First-principles data

compound  space group  functional  remark  Pugh's ratio B/G  speed of sound (longitudinal) [km s⁻¹]  S-wave velocity VS [km s⁻¹]  mean sound velocity vm [km s⁻¹]  Debye temperature (ΘD) [K]  minimum lattice contribution to the thermal conductivity [W m-1 K-1]
Rh2O3  Pbca  DFT-r2SCAN  -  2.20  7.13  3.80  4.24  579  1.7
Rh5HfP  P4/mmm, No. 123  DFT-r2SCAN  metallic, and in good metals electrons carry most of the heat  2.20  5.73  3.05  3.40  415  1.1
Sc4RhAu2Zn  R-3m  DFT-r2SCAN  metallic, and in good metals electrons carry most of the heat  2.95  4.42  2.14  2.40  271  0.69
Zn4Mg2Sr3  C2/m, No. 12  DFT-r2SCAN  metallic, and in good metals electrons carry most of the heat  3.13  3.33  1.57  1.77  175  0.40